Computed values

Boltzmann equation in the hybrid HSE06 gives AlAs3KLiNa4 in P-1 (temperature: 300) an orientation-averaged phonon thermal conductivity at room temperature calculated with the HSE06 hybrid functional of 0.67 W/m-K, a LTC in the most thermally resistive direction at room temperature from the phonon Boltzmann equation at the HSE06 level of 0.54 W/m-K, a ratio of largest to smallest principal lattice thermal conductivity at room temperature from the phonon Boltzmann equation at the HSE06 level of 1.45, a mode-averaged relative phonon linewidth ⟨Γ/ω⟩ (HSE06 + BTE, 300 K) of 5.78 % and a coherence (tunnelling) conductivity normalised to total κL at room temperature (HSE06 + BTE) of 38.60 %.
Boltzmann equation in the hybrid HSE06 gives Co2S4Zn in Fd-3m (temperature: 300) an orientation-averaged phonon thermal conductivity at room temperature calculated with the HSE06 hybrid functional of 30.6 W/m-K, a LTC in the most thermally resistive direction at room temperature from the phonon Boltzmann equation at the HSE06 level of 30.64 W/m-K, a ratio of largest to smallest principal lattice thermal conductivity at room temperature from the phonon Boltzmann equation at the HSE06 level of 1.00, a mode-averaged relative phonon linewidth ⟨Γ/ω⟩ (HSE06 + BTE, 300 K) of 0.46 % and a coherence (tunnelling) conductivity normalised to total κL at room temperature (HSE06 + BTE) of 1.10 %.